First-principles data

compound & space group & method & result \\
\hline
NbPbBaNaO6 & F-43m, No. 216 & r²SCAN & unit cell volume 563.0 Å³; number of atoms in the cell 40 \\
Ge4SSe3 & Pm, No. 6 & LDA & volume of the conventional unit cell (8 atoms) 169.0 Å³ \\
CuIr & P6_3/mmc, No. 194 & SevenNet-l3i5 (machine-learned potential) & cell volume V 54.57 Å³; number of formula units Z 2 \\
BaCu4As2 & Cmmm & HSE06 & unit cell volume 264.3 Å³; number of formula units Z 2 \\
NbTi2Si2 & P4/mbm, No. 127 & r²SCAN & unit cell volume (Z = 2) 153.5 Å³ \\
YAc2GaO6 & R-3 & HSE06 & conventional cell volume (hexagonal axes) 420.0 Å³; number of atoms in the cell 30 \\
AgBaAsO4 & Cmcm, No. 63 & PET-OMat-S (machine-learned potential) & cell volume V 493.5 Å³; number of formula units Z 4 \\
Hg4Mg2SeS5 & Cm, No. 8 & r²SCAN & unit cell volume 609.8 Å³; number of atoms in the cell 24 \\
Ni9Fe3Li2P7 & P-6, No. 174 & PBEsol & conventional cell volume (Z = 1) 237.9 Å³ \\
K2CN2 (dipotassium cyanamide) & C2/m, No. 12 & r²SCAN & unit cell volume (Z = 2) 179.1 Å³ \\
Mo2Nb2O11 & C2/m, No. 12 & r²SCAN & unit-cell volume 402.3 Å³; number of formula units Z 2 \\
SnNiTh & Pnma, No. 62 & r²SCAN & conventional cell volume 262.9 Å³; number of formula units Z 4 \\
Ir3In29O48 & R-3, No. 148 & HSE06 & volume of the conventional unit cell (hexagonal axes, 240 atoms) 3077 Å³ \\
Zr6CN5 & C2/m, No. 12 & PBEsol & cell volume 287.3 Å³; number of atoms in the cell 24 \\
face-centered cubic palladium & - & EAM (force field) & unit cell volume 58.88 Å³; number of atoms in the cell 4; volume per atom 14.72 Å³ \\
ZnHg3S4 & P-43m, No. 215 & r2SCAN+rVV10 & cell volume 190.9 Å³; number of atoms in the cell 8 \\
MoTiHfN & P4/nmm, No. 129 & r²SCAN & conventional cell volume (8 atoms) 111.9 Å³ \\
C15b Laves phase Ni4MgCa & - & PBEsol & unit cell volume 329.3 Å³; number of formula units Z 4 \\
Bi2RhHf6 & P-62m, No. 189 & r²SCAN & unit cell volume 196.0 Å³; number of atoms in the cell 9; volume per atom 21.78 Å³ \\
C5H8BrIN2OS & P-1, No. 2 & rVV10 & cell volume 490.2 Å³; number of atoms in the cell 38 \\
Nb2MnSe4 & C2/m, No. 12 & r²SCAN & unit-cell volume 286.4 Å³; number of atoms in the cell 14 \\
AlTiO3 & R3c, No. 161 & PBEsol & unit-cell volume (hexagonal axes) 283.9 Å³; number of formula units Z 6 \\
tetragonal strontium acetylide & - & MACE-MPA-0+D3(BJ) (machine-learned potential) & unit cell volume 111.0 Å³; number of formula units Z 2; volume per atom 18.49 Å³ \\
Mg4SSe2Te & Pmm2 & MACE-MPA-0+D3(BJ) (machine-learned potential) & unit cell volume (8 atoms) 213.9 Å³ \\